Computed values

crystal	system	functional	distance from uranium to the furthest atom in its first coordination sphere [Å]	ε⊥ (normal to the (001) plane) [%]
orthorhombic URe₂	+2% biaxial strain parallel to (001)	DFT-r2SCAN	2.651	-2.350